Calculated properties

crystal & functional & remark & inverse interface capacitance with frozen ions [m²/F] & added equivalent oxide thickness with frozen ions [Å] \\
\hline
I-42d SiO2(100) on monolayer WSe2 & r²SCAN+rVV10 & an idealized interface; this method failed its lab check & 9.6 & 3.3 \\